DFT results

r2SCAN meta-GGA predicts that HgFeS2 [I-42d, tetragonal] has a spin polarisation of the current along its most favourable direction of 0.0 %, a max. AM spin splitting of 0.14 eV, an average altermagnetic spin splitting of 0.034 eV and an E(lowest non-altermagnetic order) − E(lowest altermagnetic order) of 41.5 meV per magnetic atom.